Simulation summary

Within DFT (PBEsol), Ca4CuZn (#123) is found to have an electron-phonon resistivity at 300 K of 19.7 uOhm cm. Within DFT (r2SCAN), MgYZnGa (#216) (with the lattice vectors of MgYAuGa) (remark: doubtful) is found to have an electron-phonon resistivity at 300 K of 17.7 uOhm cm. Within DFT (PBEsol), BaAuInGe2 (#107) (with the lattice vectors of BaAuAlGe2) is found to have an electron-phonon resistivity at 300 K of 14.3 uOhm cm. Within DFT (r2SCAN), Zn4GaAl7 (P3m1) is found to have an electron-phonon resistivity at 300 K of 5.2 uOhm cm. TaMoCuPt (#47) (with the lattice vectors of TaMoIrPt) was studied in DFT (PBEsol), where its electron-phonon resistivity at 300 K equals 21.4 uOhm cm. Within DFT (r2SCAN), La2PdCu3 (#25) is found to have an electron-phonon resistivity at 300 K of 32.5 uOhm cm. Within DFT (PBEsol), GdAl (#57) is found to have an electron-phonon resistivity at 300 K of 110.0 uOhm cm. La3Ir2B2N3 (I4/mmm) was studied in PBEsol with spin–orbit coupling, where its electron-phonon resistivity at 300 K equals 46.0 uOhm cm.